DFT results

At the r2SCANh level, H6VO3F3 (R3m) (remark: other calculations of this phase find no net moment) shows a total spin moment per formula unit of 2.00 μB.
According to DFT-r2SCAN, intermetallic CoNi8 (I4/mmm) has a total spin moment per formula unit of 7.60 μB.
At the r2SCAN+rVV10 level, MgZn4Se5 (I-4) shows a total spin moment per formula unit of 0.00 μB.
According to HISS, intermetallic Mo6CoCu (Pm-3) (remark: another spin order may be lower) has a total spin moment per formula unit of 2.87 μB.
According to DFT-r2SCAN, Ta3W2In (P4/nmm) has a total spin moment per formula unit of 0.00 μB.
At the DFT-r2SCAN level, Fe4C2AsSe (P-6m2) (remark: another spin order may be lower) shows a total spin moment per formula unit of 6.48 μB.
According to DFT-r2SCAN, alpha-GaPO4 (P3121) has a total spin moment per formula unit of 0.00 μB.
According to r2SCAN+rVV10, Si2O9P2 (P1) has a total spin moment per formula unit of 0.00 μB.
According to DFT-PBE, the protactinium cobalt boride PaCoB4 (Cmmm) has a total spin moment per formula unit of 0.00 μB.
According to DFT-PBEsol, PbV5Ge6 (P3m1) (remark: doubtful: the cell's symmetry or starting geometry may have kept it from a lower structure; another spin order may be lower) has a total spin moment per formula unit of 3.49 μB.
According to DFT (LDA), the bismuth indium iron oxide BiIn2FeO6 (R3) (remark: not the ground state) has a total spin moment per formula unit of 5.0 μB.
At the DFT-r2SCAN level, Zn15Hf16OsO48 (R3) shows a total spin moment per formula unit of 0.00 μB.
At the r2SCAN+rVV10 level, TiCrZnSe3S (P4/nmm) shows a total spin moment per formula unit of 0.00 μB.
According to DFT-r2SCAN, the barium yttrium phosphide Ba3Y2P4 (I4/mmm) has a total spin moment per formula unit of 0.00 μB.
According to DFT-r2SCAN, intermetallic W5Os2Ir5 (P2/m) has a total spin moment per formula unit of 0.00 μB.
At the DFT-r2SCAN level, Li5S2Br (P3m1) shows a total spin moment per formula unit of 0.00 μB.
At the DFT-r2SCAN level, intermetallic CaMnCo4 (Cmmm) shows a total spin moment per formula unit of 10.75 μB.
At the DFT-r2SCAN level, the neptunium iodide NpI3 (P6_3/m) (remark: not the ground state) shows a total spin moment per formula unit of 4.0 μB.
At the DFT-r2SCAN level, RbHSeO3 (P1) shows a total spin moment per formula unit of 0.00 μB.
At the DFT-r2SCAN level, Cd4SeS3 (Pmn21) shows a total spin moment per formula unit of 0.00 μB.
At the MS-B86bl level, the titanium vanadium platinum telluride TiVPtTe6 (Cm) (remark: another spin order may be lower) shows a total spin moment per formula unit of 1.90 μB.
According to DFT-r2SCAN, cubic ReO3 has a total spin moment per formula unit of 0.00 μB.
At the rev-vdW-DF2 level, the strontium manganese antimonide SrMn2Sb2 (P-3m1) (remark: not the ground state) shows a total spin moment per formula unit of 6.16 μB.
According to DFT-r2SCAN, Ti4SiN3 (P63/mmc) has a total spin moment per formula unit of 0.00 μB.
According to vdW-DF3-opt2, the sodium aluminum arsenide Na3AlAs2 (Ibam) has a total spin moment per formula unit of 0.00 μB.
At the DFT-r2SCAN level, Bi3NaO4Br2 (Amm2) shows a total spin moment per formula unit of 0.00 μB.
According to r2SCAN+rVV10, Cu3Te4 (P-3m1) has a total spin moment per formula unit of 0.00 μB.
According to optB86b-vdW+SOC, intermetallic HfFe3Al2 (Cmmm) (remark: another spin order may be lower) has a total spin moment per formula unit of 1.09 μB.
At the r2SCAN+rVV10 level, the potassium thallium indium telluride K2TlInTe4 (I-42m) shows a total spin moment per formula unit of 0.00 μB.
At the DFT-r2SCAN level, ScHf2Mn9 (P1) shows a total spin moment per formula unit of 0.00 μB.
According to DFT-PBEsol, the scandium hafnium nitride Sc2HfN3 (P-3m1) has a total spin moment per formula unit of 0.00 μB.
According to BEEF-vdW, intermetallic TaMnPt6 (P4/mmm) has a total spin moment per formula unit of 4.78 μB.